Computed values

We ran PBEsol on Cs5CuO2Te in P4/mmm and found that its frequency of the lowest Γ-point optical mode (negative values denote imaginary frequencies) is 32.43 cm^-1.
When Fe4BaO7 in P63/m is calculated with r2SCAN+U, the barium phonon band centre is 90 cm^-1, the iron phonon band centre is 264 cm^-1 and the oxygen phonon band centre is 417 cm^-1.